Computed values

Sn$_{2}$TeSe$_{4}$S$_{2}$ [C2, no. 5] by DFT (LDA) → cell volume V 437.3 Å³, number of atoms in the cell 18, volume per atom 24.29 Å³
yttrium indium selenide Y$_{2}$InSe [R-3m, no. 166] by MS-PBEl → unit cell volume (hexagonal axes, 12 atoms) 321.2 Å³, volume per atom 26.77 Å³